Calculated properties

Formula  Symmetry  System  Theory  Remark  Result
amorphous 93.6TiO2–6.4Nb2O5 (mol%)  -  -  r2SCAN+rVV10  a learned potential made the glass  density 4.01 g/cm³
hexagonal TiMo3Se8  #187  As_Se defect (site 2 of 4), substitution level 1/24  rVV10  -  density of states within about 0.4 eV of the Fermi level 0.324 states/eV per atom
orthorhombic Y2CoRhGa  #44  -  r²SCAN  -  volume 19.3 Å³ per atom
trigonal aluminium  #157  V_Al^0 defect (site 3 of 4), 54-atom cell, μi = μi(pure element)  mBEEF  -  defect formation energy 0.61 eV
tetragonal CdSnAs2(110) covered by rhombohedral RbNdSe2(10-14)  -  -  r2SCAN+rVV10 with HSE06 band edges  4f levels left out  valence offset (film less substrate) -0.77 eV; conduction offset (film less substrate) 1.54 eV
HoIr2Si2  I4/mmm  -  r²SCAN  -  interband ε2 (3 eV) 12; interband ε2 (5 eV) 8.8
orthorhombic MgHgTe2  #31  -  HSE  -  calculated widest gap near the Fermi level 1.380 eV; calculated gap between filled and empty levels 1.380 eV
rhombohedral BaPb2(CO3)2F2  #166  -  r2SCAN shifted to the HSE06 gap + spin-orbit coupling  -  refractive index at 589 nm (across c) 2.05; refractive index at 589 nm (along c) 1.83